Calculated properties

Calculations on SrCa2Cu9 in R-3m with r²SCAN yield an intraband plasma frequency of 4.16 eV, a root-mean-square Fermi velocity of 4.94 ×10⁵ m/s, a resistivity–mean free path product (ρλ) of 16.2 ×10⁻¹⁶ Ω m², a min. plasma freq. of 3.85 eV, a Drude plasma energy (maximum over directions) of 4.73 eV and a ρλ product along the best axis of 13.8 ×10⁻¹⁶ Ω m².

Calculations on ScMgAg3 in Cmcm with r²SCAN yield an intraband plasma frequency of 4.46 eV, a root-mean-square Fermi velocity of 5.15 ×10⁵ m/s, a resistivity–mean free path product (ρλ) of 14.0 ×10⁻¹⁶ Ω m², a min. plasma freq. of 2.93 eV, a Drude plasma energy (maximum over directions) of 5.05 eV and a ρλ product along the best axis of 11.0 ×10⁻¹⁶ Ω m².

Calculations on Sr2Rh2Ga in Immm with r²SCAN yield an intraband plasma frequency of 4.24 eV, a root-mean-square Fermi velocity of 5.59 ×10⁵ m/s, a resistivity–mean free path product (ρλ) of 17.0 ×10⁻¹⁶ Ω m², a min. plasma freq. of 2.90 eV, a Drude plasma energy (maximum over directions) of 5.51 eV and a ρλ product along the best axis of 11.1 ×10⁻¹⁶ Ω m².

Calculations on In8Se in I4/mmm with r²SCAN yield an intraband plasma frequency of 5.72 eV, a root-mean-square Fermi velocity of 8.58 ×10⁵ m/s, a resistivity–mean free path product (ρλ) of 14.0 ×10⁻¹⁶ Ω m², a min. plasma freq. of 5.44 eV, a Drude plasma energy (maximum over directions) of 6.24 eV and a ρλ product along the best axis of 11.8 ×10⁻¹⁶ Ω m².

Calculations on BaCaMg in P4/nmm with r²SCAN yield an intraband plasma frequency of 2.70 eV, a root-mean-square Fermi velocity of 3.91 ×10⁵ m/s, a resistivity–mean free path product (ρλ) of 28.1 ×10⁻¹⁶ Ω m², a min. plasma freq. of 1.79 eV, a Drude plasma energy (maximum over directions) of 3.06 eV and a ρλ product along the best axis of 22.1 ×10⁻¹⁶ Ω m².

With r²SCAN, we obtain for Hf2CoZn in P4/mmm an intraband plasma frequency of 2.46 eV, a root-mean-square Fermi velocity of 2.18 ×10⁵ m/s, a resistivity–mean free path product (ρλ) of 21.0 ×10⁻¹⁶ Ω m², a min. plasma freq. of 1.83 eV, a Drude plasma energy (maximum over directions) of 2.72 eV and a ρλ product along the best axis of 18.5 ×10⁻¹⁶ Ω m².

Calculations on Hf2AlGe4 in P-4m2 with r²SCAN yield an intraband plasma frequency of 3.88 eV, a root-mean-square Fermi velocity of 6.12 ×10⁵ m/s, a resistivity–mean free path product (ρλ) of 24.1 ×10⁻¹⁶ Ω m², a min. plasma freq. of 2.25 eV, a Drude plasma energy (maximum over directions) of 4.47 eV and a ρλ product along the best axis of 18.4 ×10⁻¹⁶ Ω m².

With r²SCAN, we obtain for RhPt4 in R-3m an intraband plasma frequency of 6.82 eV, a root-mean-square Fermi velocity of 4.67 ×10⁵ m/s, a resistivity–mean free path product (ρλ) of 5.64 ×10⁻¹⁶ Ω m², a min. plasma freq. of 5.18 eV, a Drude plasma energy (maximum over directions) of 7.50 eV and a ρλ product along the best axis of 4.61 ×10⁻¹⁶ Ω m².